Simulation summary

| formula | symmetry | theory | result |
|---|---|---|---|
| Li3In2 | R-3m | PBE | cell volume V (hexagonal axes) 286.7 Å³; number of atoms in the cell 15 |
| TaHf3C4 | Pm-3m | r2SCAN-L | unit cell volume 96.76 Å³; number of atoms in the cell 8 |
| MnRh2O4 | Fd-3m | PBE | unit cell volume 649.0 Å³; number of atoms in the cell 56; volume per atom 11.59 Å³ |
| Cl4Cu3O12Te4Yb2 | P-1, No. 2 | r2SCAN+U+rVV10 | unit cell volume (Z = 1) 388.2 Å³ |
| KRhSe2 (potassium rhodium selenide) | P-3m1, No. 164 | PET-MAD-S 1.6 (machine-learned potential) | conventional cell volume 92.18 Å³; number of atoms in the cell 4 |
| Y2Mn3Ga | R-3m | r2SCAN | volume of the conventional unit cell (hexagonal axes) 358.9 Å³; number of atoms in the cell 18 |
| ZrSF | Pmmn | r2SCAN+rVV10 | unit-cell volume (6 atoms) 112.6 Å³ |
| ZrAl2Ge (zirconium aluminum germanide) | I4/mmm, No. 139 | r2SCAN+rVV10 | unit cell volume (Z = 2) 137.5 Å³; volume per atom 17.19 Å³ |
| Ra2UPuO6 (radium uranium plutonium oxide) | Fm-3m, No. 225 | r2SCAN+U | volume of the conventional unit cell (40 atoms) 718.8 Å³ |
| intermetallic TaW6 | C2/m, No. 12 | PET-MAD-S 1.6 (machine-learned potential) | unit cell volume (14 atoms) 226.7 Å³; volume per atom 16.19 Å³ |
| Al2Na2SSe3 | P1, No. 1 | HSE06 | unit cell volume 202.8 Å³; number of formula units Z 1 |
| CuAsTe | Pmn21 | SevenNet-0 (machine-learned potential) | conventional cell volume (Z = 2) 127.4 Å³ |
| PbSeSn4Te4 | I4/mmm, No. 139 | r2SCAN | cell volume V 635.1 Å³; number of atoms in the cell 20; volume per atom 31.75 Å³ |
| KPtF3 (potassium platinum fluoride) | Pm-3m, No. 221 | rSCAN | unit cell volume 80.18 Å³; number of atoms in the cell 5 |
| AlSnSe2 (aluminum tin selenide) | I4/mcm, No. 140 | AM05 | unit-cell volume (16 atoms) 414.0 Å³ |
| intermetallic RuGa2 | Fddd, No. 70 | PBEsol | cell volume V (24 atoms) 335.0 Å³; volume per atom 13.96 Å³ |
| TaOTe | Pmn21 | PBEsol | unit cell volume (Z = 2) 105.8 Å³; volume per atom 17.64 Å³ |
| NiCuCl6 | R-3 | PBEsol | unit cell volume (hexagonal axes, Z = 3) 459.3 Å³ |
| MoFeP2 (molybdenum iron phosphide) | P-3m1, No. 164 | MACE-MPA-0 (machine-learned potential) | unit-cell volume (4 atoms) 51.31 Å³; volume per atom 12.83 Å³ |
| CrSe4Te2W2 | P3m1, No. 156 | rev-vdW-DF2 | volume of the unit cell 200.5 Å³; number of formula units Z 1 |
| InGaO3 (indium gallium oxide) | Pnma, No. 62 | PBEsol | unit cell volume (20 atoms) 211.9 Å³ |
| C3NTa4 | Pm-3m, No. 221 | r2SCAN | volume of the unit cell (Z = 1) 87.84 Å³; volume per atom 10.98 Å³ |
| LaZnSnH | P3m1 | HSE06 | unit cell volume 79.12 Å³; number of atoms in the cell 4; volume per atom 19.78 Å³ |
| MoRuN (molybdenum ruthenium nitride) | I-4m2, No. 119 | PBE | conventional cell volume 143.1 Å³; number of formula units Z 4 |
| Fe7Si (iron silicide) | I4/mmm, No. 139 | PET-OMat-S (machine-learned potential) | unit cell volume 179.5 Å³; number of formula units Z 2 |
| YAgSe2 (yttrium silver selenide) | P-3m1, No. 164 | r2SCAN | unit cell volume (Z = 1) 96.44 Å³ |
| SrTeF6 | C2/m | PBEsol | cell volume V (16 atoms) 357.9 Å³ |
| intermetallic BaSrAu4 | Immm, No. 71 | HSE06 | cell volume V 329.6 Å³; number of formula units Z 2 |
| PtSSe3Sn | Cm, No. 8 | vdW-DF2 | cell volume (12 atoms) 320.7 Å³ |
| hcp Ta | P63/mmc, No. 194 | optB88-vdW | volume of the unit cell (2 atoms) 37.33 Å³; volume per atom 18.67 Å³ |
| ordered Sr2CaSn0.5Ge0.5Te4 | C2/m, No. 12 | r2SCAN | cell volume V (32 atoms) 1107 Å³; volume per atom 34.60 Å³ |
| ordered RuNiGe0.75Si1.25 | Pm, No. 6 | MACE-MPA-0 (machine-learned potential) | unit cell volume (16 atoms) 217.2 Å³ |